Simulation summary

According to r²SCAN, WMoNi6 (Pmm2) has a mean imaginary part of the interband dielectric function from 800 to 2500 nm of 39.
At the r²SCAN level, BiSc4TeSe2 (P2/m) shows a mean imaginary part of the interband dielectric function from 800 to 2500 nm of 16.